DFT results

r²SCAN gives Ca2Zn2Ge3 [Cmcm] an imaginary dielectric function ε2 (interband only) at 3 eV of 22 and an imaginary dielectric function ε2 (interband only) at 5 eV of 6.1.